Calculated properties

Calculations on AuAsO₄ (I4̄) with DFT-r2SCAN (remark: signs depend on the cell's orientation) yield a piezoelectric constant e14 of 0.05 C/m², a piezoelectric constant e15 of 0.23 C/m², a piezoelectric constant e31 of 0.14 C/m² and a piezoelectric constant e36 of 0.24 C/m².